First-principles data

PET-OMat-S (machine-learned potential) predicts that orthorhombic La₂PtSi₆ (Amm2) has a cell volume V (18 atoms) of 371.3 Å³. MACE-MPA-0 (machine-learned potential) predicts that cubic ZrTi₃N₄ (Pm3̄m) has a cell volume V of 83.18 Å³ and a number of formula units Z of 1. HSE06 predicts that tetragonal B₂PAs (P4̄m2) has a cell volume V of 50.06 Å³ and a number of atoms in the cell of 4. HSE06 predicts that cubic Y₂Pt₆B (Fm3̄m) has a cell volume V of 584.6 Å³ and a number of atoms in the cell of 36. PET-MAD-S 1.6 (machine-learned potential) predicts that tetragonal CsHg₄As₃ (P4/mmm) (remark: doubtful: it relaxed to a cell whose proportions differ from the given one's by over 8%) has a cell volume V (Z = 1) of 231.2 Å³. PBE+D3 predicts that InGa6As2Sb5 (R3m) has a cell volume V (hexagonal axes) of 1209 Å³ and a number of atoms in the cell of 42. r²SCAN+rVV10 predicts that 1T-CrTe₂ has a cell volume V (Z = 1) of 77.97 Å³. rev-vdW-DF2 predicts that monoclinic Sn₂S₃Se (Cm) has a cell volume V of 286.4 Å³, a number of formula units Z of 2 and a volume per atom of 23.87 Å³. HISS predicts that orthorhombic Hf₃Ti₂In (Cmmm) has a cell volume V (12 atoms) of 247.2 Å³. MACE-MPA-0 (machine-learned potential) gives CuPt-ordered AlGaAs₂ (R3m) a cell volume V (hexagonal axes) of 282.3 Å³ and a number of formula units Z of 3. r²SCAN gives monoclinic Ba₂SrTc₂N₆ (C2/m) a cell volume V (Z = 2) of 421.3 Å³. r²SCAN gives kyanite (Al₂SiO₅) (P1̄) a cell volume V (32 atoms) of 293.1 Å³. r²SCAN predicts that monoclinic Y₂O₂(SeO₃) (P2₁/c) has a cell volume V (32 atoms) of 514.2 Å³. r²SCAN+rVV10 gives Mg3SnP2Se2 (P4/mmm) a cell volume V of 162.3 Å³, a number of formula units Z of 1 and a volume per atom of 20.29 Å³. rev-vdW-DF2 gives monoclinic TiZr₂TaSe₈ (C2/m) a cell volume V of 560.1 Å³ and a number of atoms in the cell of 24. optB86b-vdW gives triclinic H₂SeCl (P1) a cell volume V (Z = 2) of 152.3 Å³.